Computed values

- ZrTa2 [P63/mmc]: r2SCAN+D3(BJ) cell volume 237.1 Å³, number of formula units Z 4, volume per atom 19.75 Å³
- tetragonal BaCaBiF [P4/nmm]: PET-MAD-S 1.6 (machine-learned potential) cell volume (8 atoms) 243.7 Å³, volume per atom 30.46 Å³
- CsCl-type LaHg [Pm-3m]: rSCAN cell volume V (2 atoms) 59.91 Å³
- NbSi7C8 [P3m1]: GFN1-xTB (tight binding) cell volume 185.7 Å³, number of atoms in the cell 16, volume per atom 11.60 Å³
- rhombohedral Al6BAs7 [R3m]: GFN1-xTB (tight binding) unit cell volume (hexagonal axes) 859.7 Å³, number of atoms in the cell 42
- tetragonal Hg2BC2 [I4/mmm]: DFT (PBEsol) cell volume V 134.8 Å³, number of formula units Z 2
- Hf3V2C3N2 [I4/mmm]: DFT (PBEsol) cell volume V 214.0 Å³, number of formula units Z 2
- tetragonal LiZrPt2 [P4/mmm]: MACE-MPA-0 (machine-learned potential) unit-cell volume 65.97 Å³, number of formula units Z 1
- orthorhombic Ag2AsOF5 [Imm2]: DFT (PBEsol) cell volume V 309.3 Å³, number of atoms in the cell 18
- cubic LiTiRuAs [F-43m]: PET-OMat-S+D3(BJ) (machine-learned potential) cell volume (Z = 4) 210.5 Å³
- rhombohedral Hg2AsF [R3m]: DFT (PBE) volume of the conventional unit cell (hexagonal axes, Z = 3) 321.8 Å³
- monoclinic LiAgSb2O4 [Pm]: DFT (PBEsol) cell volume V 120.9 Å³, number of atoms in the cell 8
- orthorhombic Mg2InHf3Ir6 [Immm]: optPBE-vdW volume of the unit cell (24 atoms) 402.3 Å³
- tetragonal WCu2Al [P4/mmm]: HSE06 hybrid DFT cell volume 52.80 Å³, number of formula units Z 1, volume per atom 13.20 Å³
- Ta4RhSi [I422]: SOGGA11 volume of the unit cell (Z = 2) 204.3 Å³
- trigonal Si7C5 [P31m]: DFT (PBEsol) unit-cell volume 140.0 Å³, number of atoms in the cell 12